HSE06 run on Y2FeC2 in C2/m, neutral C vacancy (next to 2 Fe), 30-atom cell finished: electronic density of states near the Fermi level (within about 0.4 eV) = 0.292 states/eV per atom, degree of spin polarisation around EF = -20.64 %, net magnetic moment of the simulation cell (spin only) = 13.23 Bohr magnetons, maximum spin magnetic moment on a single atom = 3.019 Bohr magnetons